Computed values

compound; space group; functional; electron-phonon coupling λ with 0.05 holes per atom in r2SCAN; logarithmic mean energy of the phonons that couple with 0.05 holes per atom in r2SCAN [meV]; superconducting temperature by anisotropic theory with 0.05 holes per atom in r2SCAN [K]; superconducting temperature with 0.05 holes per atom in r2SCAN [K]
ordered CuInTe1.5S0.5; C2, monoclinic; r²SCAN; 0.139; 9.1; 0.0; 0.0